Calculated properties

SrGe(PO4)2 (space group C2/m, monoclinic), neutral vacant oxygen site (VO), 4i site at (0.23, 0, 0.55), O-rich conditions
functional: r²SCAN
formation energy before geometry optimization: 5.00 eV
change in total magnetic moment: 0.0 μ_B

Sr2Pt2Ge (space group Fdd2, orthorhombic)
functional: r²SCAN
computed band gap with SOC: 0.00 eV

ZnAu2F8 (space group P21/c, monoclinic)
functional: r²SCAN
pressure derivative of the band gap: -7.7 meV/GPa
computed hydrostatic deformation potential of the gap (dE_g/dlnV): 0.19 eV
computed direct-gap volume deformation potential a_V: 0.45 eV
bulk modulus B: 24.5 GPa

K3Gd3P4S16 (space group C2/c, monoclinic)
functional: r2SCAN+rVV10
S 3p PDOS per atom integrated over occupied states: 4.6
S 3p-band center vs. VBM (occupied states): -2.16 eV

Hf3Ti2Rh3 (space group Immm, orthorhombic)
functional: r²SCAN
magnetization M: 0.00 μ_B/atom

Sr2Ir3CuAs4 (space group P-4m2)
functional: r²SCAN
(ρλ)_max (worst transport axis): 42.5 ×10⁻¹⁶ Ω m²

PtS (space group P42/mmc, tetragonal)
functional: PBEsol, with HSE06's band energies
relative contribution of acoustic phonons to the resistivity for conduction electrons, to the nearest 5 per cent: 35 %
electron momentum relaxation time: 74 fs
electron mobility along the highest-mobility axis (full matrix elements): 580 cm2/V·s
absolute value of the Seebeck coefficient S at n = 10¹⁸ cm⁻³ (n-type, same model): 450 μV K⁻¹
electron density-of-states effective mass (HSE06): 0.96 m_0
acoustic scattering fraction of the p-type resistivity ρ_ac/ρ (nearest 5%): 10 %

Li2Nb4O11 (space group C2/m, monoclinic)
functional: HSE06
computed smallest valence-to-conduction band separation at the same k-point: 4.19 eV
computed band gap with SOC: 4.19 eV

SnWSSe3 (space group P3m1, trigonal)
functional: HSE06
remark: doubtful
computed E_gap: 0.34 eV

Ba4NiO6 (space group R-3c, rhombohedral)
functional: r2SCAN+U
ω_LO,max: 505 cm^-1

CdAl2O4 (space group Imma, orthorhombic), (001) plane strained biaxially by +4.5%, remaining dimensions unchanged
functional: PBEsol
m_e*: 0.26 m_0

Ba2Ag2TeSF2 (space group P4mm), holes
functional: HSE06 + SOC
max. power factor/τ (T = 300 K): 5.4 ×10¹⁰ W/(m K² s)
max. power factor/τ (T = 600 K): 17 ×10¹⁰ W/(m K² s)
max. power factor/τ (T = 900 K): 31 ×10¹⁰ W/(m K² s)